DFT results

CeMgGa (P-62m) was studied in the free ion's multiplets, where its μ_eff (free f ion, 300 K) equals 2.6 μB.

NaEuAlNbO6 (Cm) was studied in the free ion's multiplets, where its μ_eff (free f ion, 300 K) equals 3.1 μB.